AgPbOBr (P4/nmm, tetragonal) | r²SCAN+rVV10 | net magnetic moment 0.00 μB per formula unit
Pb$_{2}$VO$_{4}$ (P4$_{2}$/mbc, tetragonal) | PBE+U | net magnetic moment 1.00 μB per formula unit
La$_{2}$TiIr$_{4}$Si$_{3}$ (P$\bar{4}$m2, tetragonal) | r2SCAN meta-GGA | net magnetic moment 0.00 μB per formula unit
La$_{2}$HgH$_{2}$ (I4/mmm, tetragonal) | r2SCAN meta-GGA | net magnetic moment 0.00 μB per formula unit
Mn$_{4}$Rh$_{3}$AuSb$_{4}$ (P$\bar{4}$3m, cubic) | LAK (remark: another spin order may be lower) | net magnetic moment 15.85 μB per formula unit
TcSi (P$\bar{6}$m2, hexagonal) | r2SCAN meta-GGA | net magnetic moment 0.00 μB per formula unit
TlLuZnTe3 (Cmcm) | r²SCAN+rVV10 | net magnetic moment 0.00 μB per formula unit
LiAgCoF4 (P2) | PBE+U (remark: another spin order may be lower) | net magnetic moment 1.50 μB per formula unit
GdSi$_{3}$N$_{5}$ (P2$_{1}$2$_{1}$2$_{1}$, orthorhombic) | r2SCAN meta-GGA | net magnetic moment 7.00 μB per formula unit
MoTc$_{2}$C$_{2}$ (P6$_{3}$/mmc, hexagonal) | r2SCAN meta-GGA | net magnetic moment 0.00 μB per formula unit
Mo$_{13}$N$_{24}$ (P$\bar{6}$m2, hexagonal) | r²SCAN+rVV10 | net magnetic moment 0.00 μB per formula unit
KFeF$_{6}$ (R$\bar{3}$m, rhombohedral) | B3LYP (remark: another spin order may be lower) | net magnetic moment 3.00 μB per formula unit